Computed values

Compound  Space group  Method  Result
V3SIBr6  Cm  r2SCAN+U+rVV10  Br 4p orbital occupancy per atom 5.4; band center ε_4p − E<sub>VBM</sub> of occupied Br states -2.47 eV
tetragonal Sr<sub>4</sub>BiP<sub>2</sub>  I-42d, no. 122  r2SCAN+rVV10  Fermi-level DOS including spin-orbit effects 0.66 per eV per atom
KPrGeSe4  P21  r2SCAN+rVV10 and r2SCAN  Fröhlich polaron coupling constant for holes 2.24; hole polaron binding energy 48 meV; polaron mass for holes 1.4 mₑ; average energy of the polar longitudinal-optic modes 20 meV
gallium(010) contact to antimony telluride monolayer  -  r2SCAN+rVV10  unrelaxed interfacial cleavage energy 0.663 J/m2; interlayer spacing at the contact 2.46 Å; work function Φ of the contact 4.88 eV; vacuum level shift on adding the 2D layer -0.474 eV